DFT results

- Cd3HgS4 (Cm): DFT (PBEsol) unit cell volume 399.9 Å³, number of atoms in the cell 16
- Al2PdCo2IrMn2 (No. 74): SevenNet-l3i5 (machine-learned potential) unit cell volume 422.2 Å³, number of formula units Z 4
- PdPtLa2 (No. 166): PET-MAD-S 1.6 (machine-learned potential) unit-cell volume (hexagonal axes) 327.1 Å³, number of atoms in the cell 12
- Ag2In2Se3S (C2): DFT (PBEsol) volume of the unit cell (16 atoms) 421.3 Å³, volume per atom 26.33 Å³
- Na3AlF6 (I4/mmm): PET-MAD-S 1.6 (machine-learned potential) unit cell volume 280.5 Å³, number of atoms in the cell 20
- TaNbSrKO6 (No. 216): r2SCAN meta-GGA unit-cell volume (40 atoms) 518.4 Å³, volume per atom 12.96 Å³
- gallium sesquitelluride (Ga2Te3) (No. 9): r2SCAN+rVV10 unit-cell volume (20 atoms) 623.4 Å³
- SrNa2SbH (No. 123): SCAN volume of the unit cell 118.4 Å³, number of atoms in the cell 5
- H2As2ZrO6 (No. 164): HSE06+D3 unit cell volume 153.5 Å³, number of formula units Z 1
- mercury(II) sulfate (HgSO4) (No. 216): WC conventional cell volume 612.3 Å³, number of atoms in the cell 24
- wurtzite gallium monophosphide (No. 186): vdW-DF-C09 cell volume V 82.74 Å³, number of atoms in the cell 4
- Na2CoSnI6 (R3): r2SCAN meta-GGA (remark: doubtful) cell volume (hexagonal axes, 30 atoms) 1090 Å³
- GaAgPdBa (No. 160): HSE06 hybrid DFT cell volume V (hexagonal axes, 12 atoms) 305.8 Å³
- ilmenite silver metaantimonate: r2SCAN meta-GGA conventional cell volume (hexagonal axes, 30 atoms) 413.7 Å³, volume per atom 13.79 Å³
- dititanium monoxide (Ti2O) (No. 136): r2SCAN meta-GGA volume of the unit cell (Z = 2) 73.35 Å³
- Co3RuSi8 (Cmmm): DFT (PBEsol) volume of the unit cell (Z = 2) 313.6 Å³, volume per atom 13.07 Å³
- U3N2S (No. 164): r2SCAN meta-GGA cell volume 100.6 Å³, number of atoms in the cell 6, volume per atom 16.77 Å³
- SnPtS2Se2 (P2/m): LDA+SOC conventional cell volume (Z = 1) 125.3 Å³
- Cu3O4 (C2/c): r2SCAN+U+rVV10 unit cell volume 297.4 Å³, number of atoms in the cell 28, volume per atom 10.62 Å³
- VGe2 (I4/mmm): SOGGA11 cell volume (6 atoms) 92.85 Å³
- gamma-titanium monoaluminide: PET-MAD-S 1.6 (machine-learned potential) volume of the unit cell 32.19 Å³, number of atoms in the cell 2
- scandium chromite (ScCrO3) (No. 62): PBE+U cell volume V 208.4 Å³, number of atoms in the cell 20
- SrLiAs (No. 62): r2SCAN meta-GGA unit cell volume 278.5 Å³, number of atoms in the cell 12, volume per atom 23.21 Å³
- YBa2Sb3Te8 (No. 11): r2SCAN+rVV10 cell volume V (28 atoms) 993.2 Å³, volume per atom 35.47 Å³
- Ac2RaO4 (No. 62): HSE06 hybrid DFT unit-cell volume (28 atoms) 557.5 Å³, volume per atom 19.91 Å³
- ThCr2Si2-type Ru2BaAs2 (No. 139): SevenNet-l3i5 (machine-learned potential) unit-cell volume (Z = 2) 219.2 Å³
- ordered ZrSn0.5Si0.5O4 (No. 47): SevenNet-0 (machine-learned potential) volume of the conventional unit cell (12 atoms) 142.0 Å³, volume per atom 11.83 Å³
- Ni5V (No. 65): PET-OMat-S (machine-learned potential) volume of the unit cell 132.2 Å³, number of atoms in the cell 12, volume per atom 11.02 Å³
- 12H-CdI2 (P-3m1): r2SCAN+D3(BJ) cell volume V (Z = 6) 650.4 Å³
- CuSnO2 (No. 129): DFT-LDA unit cell volume (Z = 2) 107.4 Å³, volume per atom 13.42 Å³
- Ni4Pt2Pd3Co4 (No. 8): EAM (force field) unit cell volume (26 atoms) 325.8 Å³
- bismuth indate (BiInO3) (No. 87): r2SCAN meta-GGA unit-cell volume (40 atoms) 691.6 Å³, volume per atom 17.29 Å³